crystal & space group & system & method & result \\
\hline
NdTe$_{2}$ & #129 & - & DFT (PBEsol) & formation energy per atom -1.29 eV/atom \\
AgCu$_{3}$Pd$_{12}$ & #123 & - & DFT (r2SCAN) & average Bader volume per Pd atom 15.3 Å^3; average Bader volume per Cu atom 11.1 Å^3; average Bader volume per Ag atom 14.7 Å^3 \\
InAu$_{3}$ & #59 & - & DFT (r2SCAN) & magnetic moment 0.00 Bohr magnetons per atom \\
SrSi/β-Ga$_{2}$O$_{3}$(100) & - & - & DFT (r2SCAN) & interfacial energy -3.31 J/m2 \\
AgCm$_{3}$SnS$_{7}$ & #173 & - & DFT (r2SCAN) & Cm-site μ$_{spin}$ magnitude (incl. SO coupling) 6.54 μB; net μ$_{spin}$ (SOC) 6.84 μB per formula unit \\
FrCeS2 & R-3m & - & r2SCAN+rVV10 & valence-band hole effective mass within the ab plane 26 m0 \\
Ba2MgF6 & P-3m1 & (11-21) surface & DFT (r2SCAN) & surface energy σ 0.64 J/m2 \\
Cr$_{5}$Te$_{2}$Se$_{6}$ & #12 & - & DFT (r2SCAN) & formation energy per atom -0.69 eV/atom \\